Computed values

LiGeTaO5 (C2/c) by MACE-MPA-0 (machine-learned potential) => volume of the unit cell 404.0 Å³, number of formula units Z 4
Zr-Ni-Sn compound ZrNi4Sn (F-43m, No. 216) by HSE06 => volume of the unit cell (Z = 4) 322.5 Å³, volume per atom 13.44 Å³
La2TiScO6 (lanthanum titanium scandium oxide) (P4/mmm, No. 123) by PBEsol => volume of the unit cell 124.8 Å³, number of atoms in the cell 10, volume per atom 12.48 Å³
Ta-Co compound TaCo (Cmcm, No. 63) by PBEsol => volume of the unit cell 111.2 Å³, number of formula units Z 4, volume per atom 13.91 Å³
diamond cubic silicon (Fd-3m, No. 227) by PW91 => volume of the unit cell 163.3 Å³, number of atoms in the cell 8
Pd-Pt-Li-Zn compound PdPtLiZn (I4/mmm, No. 139) by vdW-DF2 => volume of the unit cell 243.4 Å³, number of atoms in the cell 16
LiRhSe2 (lithium rhodium selenide) (P-3m1, No. 164) by r²SCAN => volume of the unit cell (4 atoms) 72.12 Å³
rutile tungsten dioxide (P4_2/mnm, No. 136) by rev-vdW-DF2 => volume of the unit cell 67.12 Å³, number of formula units Z 2, volume per atom 11.19 Å³
C14 Laves phase ZrTc2 by r²SCAN => volume of the unit cell 204.0 Å³, number of formula units Z 4
Ti2Si3C5 (I-4m2, No. 119) by r²SCAN => volume of the unit cell (Z = 2) 228.3 Å³, volume per atom 11.42 Å³
titanium dioxide-II by MACE-MPA-0 (machine-learned potential) => volume of the unit cell 126.9 Å³, number of formula units Z 4, volume per atom 10.57 Å³
InGa3Al3As7 (indium gallium aluminum arsenide) (R3m, No. 160) by r²SCAN => volume of the unit cell (hexagonal axes) 990.8 Å³, number of atoms in the cell 42
CrSnSbO6 (P4_2nm, No. 102) by r²SCAN => volume of the unit cell (Z = 2) 201.8 Å³
ThCr2Si2-type BaPd2As2 (I4/mmm, No. 139) by PET-OMAD-S (machine-learned potential) => volume of the unit cell (10 atoms) 206.4 Å³
Mg-Ga-Sn compound Mg6GaSn (P4/mmm, No. 123) by LDA => volume of the unit cell (8 atoms) 167.7 Å³
GaBNSb (P3m1, No. 156) by PBEsol => volume of the unit cell (4 atoms) 60.00 Å³